First-principles data

| formula | space group | system | measured | functional | remark | result |
|---|---|---|---|---|---|---|
| ZnGaAlTe4 | I-4 | - | - | r²SCAN+rVV10 | - | energy above hull 1 meV/atom; cohesive energy 3.14 eV/atom; density 5.28 g/cm³; formation energy with spin-orbit coupling -0.489 eV/atom |
| PbSe0.244S0.756 | Fm-3m | random alloy | - | HSE06 hybrid DFT | - | calculated band gap 0.79 eV |
| R3c BiFeO3(11-20) on P-4m2 Ga2AsP(100) [zincblende (110)] | - | - | - | r²SCAN+rVV10 | - | work of separation 1.48 J/m²; shortest distance across 1.87 Å; interface dipole -0.264 eV |
| Bi2Mg4O9 | P-3c1 | Sn_{Bi} | - | HSE06 hybrid DFT | further charges may be stable | transition level above valence band (0/-1) 0.97 eV; transition level below conduction band (0/-1) 1.87 eV |
| Pb5Se4Te | I4/mmm | - | - | DFT (PBEsol) | - | bulk modulus 51 GPa |
| Hf6ZnBi2 | P-62m | - | - | r2SCAN meta-GGA | - | volume 21.8 Å³ per atom |
| CsAgMnCl6 | P312 | - | - | r²SCAN+U+rVV10 | - | quadrupole coupling size (Cl) 27.7 MHz; highest NQR line (Cl) 15.0 MHz |
| ZrNb(PO4)3 | R3c | - | - | r2SCAN meta-GGA | - | rms displacement at 298 K (Zr, c) 0.073 Å; rms displacement at 298 K (Zr, perpendicular to c) 0.068 Å; rms displacement at 298 K (Nb, c) 0.069 Å; rms displacement at 298 K (Nb, perpendicular to c) 0.063 Å; rms displacement at 298 K (P, c) 0.081 Å; rms displacement at 298 K (P, perpendicular to c) 0.073 Å |
| InV3O9 | C2/c | electron transport | - | r²SCAN with spin–orbit coupling | - | Seebeck coefficient at 300 K (doping 1e+18 per cm³) -675 μV/K; Seebeck coefficient at 300 K (doping 1e+19 per cm³) -477 μV/K; Seebeck coefficient at 300 K (doping 1e+20 per cm³) -280 μV/K; Seebeck coefficient at 300 K (doping 1e+21 per cm³) -92 μV/K |
| Er3FeSi3 | C2/m | (20-1) slab, outermost layer Er, subsurface Er2Si | - | r2SCAN meta-GGA | - | work function 2.62 eV |
| Sn3TeSe8 | R-3m | F_{Se}, 18h site at (0.16, 0.84, 0.08) | - | r²SCAN+rVV10 with HSE06 band edges | - | transition level above valence band (+1/0) 0.29 eV; transition level below conduction band (+1/0) 0.01 eV |
| MnIn2Zr2S6 | C2/m | (001) slab, outermost layer half a plane of In, subsurface 3 S, from the bulk band edges | - | HSE06 hybrid DFT | - | surface electron affinity 3.43 eV |
| lithium niobite | P63/mmc | Ru_{Li}, 1/8 substitution | - | DFT-LDA | doubtful | net spin moment of the cell 0.375 μB; largest spin moment on one atom 0.238 μB |
| BaYCo4P4 | P4/mmm | - | - | r²SCAN with spin–orbit coupling | - | magnetic anisotropy constant -0.51 MJ/m³; magnetic anisotropy energy -0.13 meV per magnetic atom; spin magnetisation 0.23 T |
| Cmce Ba5Sb4(100) on Fm-3m CaS(100) | - | - | - | r²SCAN+rVV10 | - | work of separation 0.50 J/m²; shortest distance across 3.03 Å; interface dipole 1.09 eV |
| Pb3TiO6 | Cmc21 | electron transport | - | r²SCAN with spin–orbit coupling | - | highest power factor over relaxation time (300 K) 3.3 ×10¹⁰ W/(m K² s); highest power factor over relaxation time (600 K) 7.8 ×10¹⁰ W/(m K² s); highest power factor over relaxation time (900 K) 10 ×10¹⁰ W/(m K² s) |
| La2Ni5C3 | P4/mbm | - | - | r2SCAN meta-GGA | - | states at the Fermi level per eV per atom of its element (La 5d) 0.18; states at the Fermi level per eV per atom of its element (La 4f) 0.018; states at the Fermi level per eV per atom of its element (Ni 3d) 0.24; states at the Fermi level per eV per atom of its element (C 2p) 0.12 |
| MgZn2O3 | Imm2 | Zn vacancy | - | HSE06 hybrid DFT | further charges may be stable | transition level above valence band (0/-1) 0.60 eV; transition level below conduction band (0/-1) 2.61 eV |
| film of Ni2In on CdZnTe2(110) | - | - | - | r²SCAN with HSE06 band edges | this method failed its lab check | electron barrier 0.71 eV; hole barrier 0.77 eV |
| LaTi2Co2 | I4/mmm | - | - | r2SCAN meta-GGA | - | electrons per atom (filled shells, Co 3d) 7.9; band centre from the Fermi level (filled shells, Co 3d) -1.81 eV |
| LiScMg2Cr4Si4 | Pm | - | - | r²SCAN+DMFT at 600 K with a fixed double counting | - | magnetic ions' share of the states at the poorer edge of the gap by DMFT, taken as 0 if there is no gap or a wide band sets it 0.00 % |
| GaAl2N3 | Cm | electron transport | - | r²SCAN with spin–orbit coupling | - | Seebeck coefficient at 900 K (doping 1e+18 per cm³) -472 μV/K; Seebeck coefficient at 900 K (doping 1e+19 per cm³) -278 μV/K; Seebeck coefficient at 900 K (doping 1e+20 per cm³) -111 μV/K |
| Na6TiBr8 | R-3m | - | - | r²SCAN+U+rVV10 | - | magnetisation 0.058 T |
| TaNbIn | I4mm | - | - | PET-OMat-S (machine-learned potential) | - | volume 19.5 Å³ per atom |
| PtZn2Al | Pmmn | - | - | r2SCAN meta-GGA | - | resistivity times mean free path along worst axis 14.3 ×10⁻¹⁶ Ω m² |
| ilmenite nickel titanium trioxide | - | - | a = 5.03, c = 13.79 Å | HSE06 hybrid DFT | - | lattice constant a 5.022 Å; lattice constant c 13.788 Å |
| SrAuNiZn | R3m | - | - | HISS+SOC | - | calculated band gap 0.00 eV |
| Li3Al | Fm-3m | - | - | r2SCAN meta-GGA | - | lowest optical phonon at the zone centre (negative if imaginary) 245.9 cm⁻¹ |
| SrIr2Ge2 | I4/mmm | - | - | r2SCAN meta-GGA | - | vibrational free energy (50 K) 29 meV/atom; vibrational free energy (100 K) 24 meV/atom; vibrational free energy (200 K) 4 meV/atom; vibrational free energy (298 K) -27 meV/atom; vibrational free energy (600 K) -166 meV/atom; vibrational free energy (1000 K) -410 meV/atom |
| ZrTi2Ni3PdAs4 | Pm | - | - | r2SCAN meta-GGA | - | electrons per atom (filled shells, Zr 4d) 3.2; band centre from the Fermi level (filled shells, Zr 4d) -3.15 eV; electrons per atom (filled shells, Ti 3d) 2.9; band centre from the Fermi level (filled shells, Ti 3d) -2.28 eV; electrons per atom (filled shells, Ni 3d) 8.9; band centre from the Fermi level (filled shells, Ni 3d) -2.32 eV |
| PtPdGe2Si2 | R-3m | - | - | r2SCAN meta-GGA | - | density of states within about 0.2 eV of the Fermi level 0.325 states/eV per atom |
| NiPtGeO5 | P-3 | - | - | r²SCAN+U | - | volume 10.0 Å³ per atom |